First-principles data

crystal	space group	theory	remark	result
ScNb3	#194	BEEF-vdW	-	cell volume V 157.7 Å³; number of atoms in the cell 8; volume per atom 19.71 Å³
TlI7	P21212	r2SCAN+rVV10	-	cell volume V 659.8 Å³; number of formula units Z 2; volume per atom 41.24 Å³
Mn2CP2O2	#12	rev-vdW-DF2	-	cell volume V (Z = 2) 175.8 Å³
Pb3ZrHf2O9	#6	MACE-MPA-0 (machine-learned potential)	-	cell volume V (Z = 1) 222.4 Å³
Cs3AuI2	Immm	HSE	-	cell volume V 688.1 Å³; number of atoms in the cell 12
ThIr4Pt8	#139	r²SCAN	-	cell volume V (26 atoms) 430.8 Å³; volume per atom 16.57 Å³
Y3ScO6	#146	GGA-PBEsol	-	cell volume V (hexagonal axes, 30 atoms) 405.5 Å³
PbRuF5	C2/c	r²SCAN	-	cell volume V (Z = 4) 478.5 Å³
Zr5TiN	#8	GGA-PBEsol	-	cell volume V 267.7 Å³; number of formula units Z 2
KNa2Sb	#225	r²SCAN	-	cell volume V (16 atoms) 459.2 Å³
YPd2Al	#194	HSE	-	cell volume V 150.1 Å³; number of formula units Z 2
PdAu5Ag4	Cmmm	WC	-	cell volume V 333.6 Å³; number of formula units Z 2; volume per atom 16.68 Å³
cubic spinel zinc gallium oxide	-	r²SCAN	-	cell volume V 577.6 Å³; number of formula units Z 8
Au2CuZn	#123	GAM	-	cell volume V (Z = 1) 64.84 Å³
CsNi4F13	#82	PBE+U	-	cell volume V 603.0 Å³; number of atoms in the cell 36
HfSi3O8	#71	GGA-PBE	-	cell volume V (Z = 2) 223.3 Å³
Mg3Sc4O9	#12	GGA-PBEsol	-	cell volume V (32 atoms) 340.5 Å³
PtZn2	P-3m1	vdW-DF3-opt1	-	cell volume V 43.32 Å³; number of atoms in the cell 3
TiTaCr4	F-43m	LDA	-	cell volume V (Z = 4) 308.1 Å³
Y4Sb3Te	#65	r²SCAN	-	cell volume V 476.7 Å³; number of atoms in the cell 16
Co2(SeO3)(TeO3)	#146	r2SCAN+U+rVV10	-	cell volume V (hexagonal axes, Z = 3) 413.1 Å³
monoclinic LiVO3	C2/c	r²SCAN	-	cell volume V 464.8 Å³; number of formula units Z 8; volume per atom 11.62 Å³
AgAu6In2	#12	SevenNet-l3i5 (machine-learned potential)	-	cell volume V 341.2 Å³; number of formula units Z 2
LaYAuPd	#216	PET-OMat-S (machine-learned potential)	-	cell volume V (16 atoms) 390.5 Å³
BaAgInSn2	#119	r2SCAN+rVV10	-	cell volume V (Z = 2) 285.1 Å³
Ho2CuGe4O12	#2	r²SCAN	-	cell volume V 248.3 Å³; number of formula units Z 1
K2Na2HgAs2	#166	PET-MAD-S 1.6 (machine-learned potential)	-	cell volume V (hexagonal axes, 21 atoms) 702.5 Å³
Cr2Mn2Ir3Pt	#25	r²SCAN	-	cell volume V (Z = 1) 111.0 Å³
Na4W5O16	I4/mmm	r²SCAN	-	cell volume V (50 atoms) 600.5 Å³; volume per atom 12.01 Å³
Mg2WMoN4	#187	r²SCAN	-	cell volume V 77.28 Å³; number of formula units Z 1
LaBr2I	#63	HISS	doubtful: it relaxed to a cell whose proportions differ from the given one's by over 8%	cell volume V (16 atoms) 580.3 Å³
Sc4Au2HgAl	#12	r²SCAN	-	cell volume V (Z = 2) 320.0 Å³